Calculated properties

| compound | symmetry | theory | remark | net moment per formula unit [μB] |
|---|---|---|---|---|
| trigonal LiBeNbO₃ | P3m1, trigonal | r2SCAN meta-GGA | - | 0.00 |
| Na2Ca3PuS6 | C2/m | r2SCAN meta-GGA | - | 4.00 |
| hexagonal rubidium manganese bromide | P6₃/mmc, hexagonal | SOGGA | not the ground state | 5.0 |
| monoclinic Hg₂PuF₄ | C2/m, monoclinic | r2SCAN+U | - | 4.5 |
| orthorhombic Mn₃Cu₃GeAs₂ | Pmmn, orthorhombic | r2SCAN meta-GGA | - | 0.00 |
| NaLaTc2O6 | R-3 | r2SCAN+rVV10 | - | 0.00 |
| hexagonal TiAuAl | P6₃/mmc, hexagonal | r2SCAN meta-GGA | - | 0.00 |
| rhombohedral magnesium metastannate | R32, rhombohedral | r2SCAN meta-GGA | - | 0.00 |
| Hf6Co23 | Fm-3m | r2SCAN meta-GGA | - | 33.35 |
| rhombohedral BaFe₂NbO₆ | R3, rhombohedral | HSE06 hybrid DFT | another spin order may be lower | 1.00 |
| FePt2Pd6 | C2/m | HSE06 hybrid DFT | another spin order may be lower | 6.59 |
| Li2H4TeO6 | C2/m | r2SCAN+D4 | - | 0.00 |